Simulation summary

crystal; symmetry; expt.; theory; remark; ΔHf [eV per atom]
NaBa8Al12SbO24; Pm-3m; -; DFT (r2SCAN); -; -3.12
trigonal I6MnPb2; P-31m; -; DFT (r2SCAN); doubtful: it includes the strain energy of another functional's geometry; -0.94
tetragonal CuLaSi; I4_1md; -; DFT (r2SCAN); -; -0.65
tetragonal Cl2HgTl2; I4/mmm; -; OFR2; -; -0.75
Cs2LiAg3F12; R-3; -; DFT (r2SCAN); -; -1.93
MgTaPd4; C2/m; -; DFT (r2SCAN); -; -0.47
cubic As4Sn3Y; Pm-3m; -; DFT (LDA); -; -0.40
HfCrAs2; P-3m1; -; DFT (r2SCAN); -; -0.78
orthorhombic CuO2SSi; Pmc2_1; -; HSE06+D3(BJ); doubtful; -1.42
hexagonal RbTe2Y; P6_3/mmc; -; DFT (r2SCAN); -; -1.67
rhombohedral AlCu; R-3m; AlCu (η2, C2/m): formation enthalpy = -39.9 kJ/mol; N12; -; -0.10
tetragonal BaGaLiMgN4Si; I-4; -; DFT (r2SCAN); -; -1.00